{"formula": "CuGaO2", "sg": "P3m1, No. 156", "xc": "DFT (PBE)", "volume of the conventional unit cell [Å³]": 50.67, "number of atoms in the cell": 4, "volume per atom [Å³]": 12.67}
{"formula": "zinc blende CdSe", "xc": "PET-OMat-S (machine-learned potential)", "volume of the conventional unit cell [Å³]": 239.2, "number of formula units Z": 4, "volume per atom [Å³]": 29.90}
{"formula": "V3GeN", "sg": "Cmcm", "xc": "DFT (PBEsol)", "volume of the conventional unit cell [Å³]": 230.7, "number of formula units Z": 4}
{"formula": "NaAlTe2", "sg": "I4/mcm, No. 140", "xc": "HSE06 hybrid DFT", "volume of the conventional unit cell (16 atoms) [Å³]": 466.6}